{"compound": "rhombohedral InSbTe3", "space_group": "R3m, No. 160", "method": "derived from perturbation theory for the dielectric response (r²SCAN)", "largest principal refractive index": 5.10, "mean Born charge of Sb [e]": 5.29}